At the PET-MAD-S 1.6 (machine-learned potential) level, Ta5Ge3 in I4/mcm shows a volume of the unit cell (32 atoms) of 528.4 Å³.

According to DFT-r2SCAN, KNaAl₂H₈ in R3̄ has a volume of the unit cell (hexagonal axes) of 519.8 Å³ and a number of formula units Z of 3.

According to DFT-r2SCAN, MnPaU₃N₈ in I4mm has a volume of the unit cell (Z = 2) of 319.0 Å³.

According to DFT-r2SCAN, SrPd₂Ag₃ in P6/mmm has a volume of the unit cell (Z = 1) of 121.1 Å³.

At the MACE-MPA-0 (machine-learned potential) level, In5AlPSb5 in Cm shows a volume of the unit cell of 797.9 Å³ and a number of atoms in the cell of 24.

At the DFT-HSE06 level, PtPd₂ in P3̄m1 shows a volume of the unit cell (3 atoms) of 44.73 Å³ and a volume per atom of 14.91 Å³.

At the DFT-PBEsol level, MgBe₃O₄ in P3m1 shows a volume of the unit cell (8 atoms) of 65.20 Å³.

At the HISS level, LaRhGa₄Si₂ in P4/mmm shows a volume of the unit cell (8 atoms) of 144.3 Å³.